DFT results

(H3O)Fe2O(AsF5)(AsF6)3F2 in C2/m by r2SCAN+U+rVV10 => cell volume (Z = 4) 1935 Å³, volume per atom 13.44 Å³
Mo4S7Se in Cm by PBE+D3(BJ) => cell volume 421.8 Å³, number of formula units Z 2